Computed values

Pb5Si4Sn3 (space group P3m1) | PET-MAD-S 1.6 (machine-learned potential) (remark: doubtful: it relaxed to a cell whose proportions differ from the given one's by over 8%) | unit cell volume (Z = 1) 373.6 Å³ | volume per atom 31.13 Å³
HgLiMg4Tl4 (space group P6_3/mmc) | r2SCAN | unit cell volume (20 atoms) 471.6 Å³ | volume per atom 23.58 Å³
Li2Mg3Si2 (space group R-3m) | r2SCAN | unit cell volume (hexagonal axes) 373.2 Å³ | number of atoms in the cell 21
Mn3AsSe2 (space group Immm) | r2SCAN | unit cell volume (12 atoms) 230.9 Å³
Ag2CsCuNa2Sb2 (space group C2/m) | r2SCAN+rVV10 | unit cell volume (Z = 2) 458.2 Å³
rock-salt SrO (space group Fm-3m) | LDA | unit cell volume (8 atoms) 129.6 Å³
Ge7Si (space group Pmm2) | PBE | unit cell volume 187.7 Å³ | number of formula units Z 1
CaGe2Si2 (space group P63/mmc) | LDA | unit cell volume 194.2 Å³ | number of formula units Z 2
NiV (space group P4/mmm) | PET-OMat-S (machine-learned potential) | unit cell volume 23.71 Å³ | number of atoms in the cell 2 | volume per atom 11.86 Å³
AuB4Ba2Co2Rh (space group C222) | PET-OMat-S (machine-learned potential) | unit cell volume 337.1 Å³ | number of formula units Z 2
CrCu7O28Sr16 (space group P1) | r2SCAN+U | unit cell volume (Z = 1) 726.4 Å³
CuTe2Ti6 (space group P-62m) | PET-OMAD-S (machine-learned potential) | unit cell volume (9 atoms) 153.9 Å³
InSb-I | PBE | unit cell volume (Z = 4) 291.9 Å³ | volume per atom 36.48 Å³
GeSi5C6 (space group Cm) | PBEsol | unit cell volume (Z = 2) 254.4 Å³
AgFeGe2O6 (space group C222) | PBE+U | unit cell volume 342.0 Å³ | number of atoms in the cell 20 | volume per atom 17.10 Å³
BCa3N3 (space group P4/mmm) | HSEsol | unit cell volume (7 atoms) 99.87 Å³